DFT results

B3LYP gives zircon-type TbVO4 a volume of the conventional unit cell (Z = 4) of 330.0 Å³. r²SCAN+U gives strontium iron oxide (Sr2Fe2O5) (Ima2) a volume of the conventional unit cell of 489.6 Å³, a number of formula units Z of 4 and a volume per atom of 13.60 Å³. PBEsol gives titanium vanadium indium germanide (TiV3In2Ge2) (P3m1) a volume of the conventional unit cell (8 atoms) of 138.2 Å³. PET-MAD-S 1.6 (machine-learned potential) predicts that ZrNb4C2N3 (R3m) has a volume of the conventional unit cell (hexagonal axes) of 341.8 Å³ and a number of formula units Z of 3. r2SCAN predicts that Zr6CN (P-31c) has a volume of the conventional unit cell (16 atoms) of 299.5 Å³ and a volume per atom of 18.72 Å³. MACE-MPA-0 (machine-learned potential) predicts that magnesium zinc mercury oxide (Mg2ZnHg3O6) (C2/m) has a volume of the conventional unit cell (Z = 2) of 338.5 Å³. r2SCAN predicts that Fe5Ir4 intermetallic (I4/mmm) has a volume of the conventional unit cell of 237.4 Å³, a number of atoms in the cell of 18 and a volume per atom of 13.19 Å³. LDA gives cesium magnesium thallium fluoride (CsMgTlF4) (I4mm) a volume of the conventional unit cell of 225.3 Å³ and a number of formula units Z of 2. r2SCAN predicts that LiZrPdIn (F-43m) has a volume of the conventional unit cell of 276.0 Å³ and a number of atoms in the cell of 16. PW91 predicts that potassium iodide (KI) (Fm-3m) has a volume of the conventional unit cell (Z = 4) of 368.9 Å³ and a volume per atom of 46.11 Å³. r2SCAN predicts that sodium nickel hydride (NaNi4H8) (C2/m) has a volume of the conventional unit cell of 244.9 Å³, a number of formula units Z of 2 and a volume per atom of 9.420 Å³. r²SCAN+U predicts that dysprosium iron oxide (DyFeO3) (Pnma) has a volume of the conventional unit cell (20 atoms) of 224.8 Å³. PBEsol predicts that strontium lanthanum cobalt hydride (SrLaCoH6) (F-43m) has a volume of the conventional unit cell (36 atoms) of 384.3 Å³ and a volume per atom of 10.68 Å³. PBEsol gives SrGe2Br5Cl (Cm) a volume of the conventional unit cell (Z = 2) of 580.9 Å³ and a volume per atom of 32.27 Å³. LDA gives SrMgPd6 intermetallic (P4/mmm) a volume of the conventional unit cell (8 atoms) of 127.6 Å³ and a volume per atom of 15.95 Å³. r²SCAN+rVV10 predicts that Pt2Ni3Sn4 intermetallic (P3m1) has a volume of the conventional unit cell (Z = 1) of 155.1 Å³.